Calculated properties

Pb3HgTe4 (R-3m) by PET-MAD-S 1.6 (machine-learned potential) → unit cell volume (hexagonal axes, 24 atoms) 803.3 Å³, volume per atom 33.47 Å³